First-principles data

R3m InGaZnO4(11-20) covered by Fm-3m TaC(100)
functional: r2SCAN+rVV10
remark: this method failed a lab check: work of separation
work of interfacial separation: 1.81 J m-2

Au(001) on ReB2(10−10)
functional: r2SCAN+rVV10
work of separation (WoS): 3.26 J m-2
work of adhesion (limited to the metal's work of cohesion): 2.79 J m-2
equilibrium wetting angle θ_eq: 0 °
equilibrium interface separation d_eq: 2.05 angstrom

I-42d CuInS2(101) covered by P-3m1 Pr2O2Se(01-11)
functional: r2SCAN+rVV10
work of interfacial separation: 0.674 J m-2
shortest interatomic distance across the interface: 2.06 angstrom
interfacial dipole shift: -0.848 eV

R-3m RbLuO2(10-11) covered by R-3m SrCN2(01-12)
functional: r2SCAN+rVV10
work of interfacial separation: 0.63 J m-2
shortest interatomic distance across the interface: 2.51 angstrom
interfacial dipole shift: 2.65 eV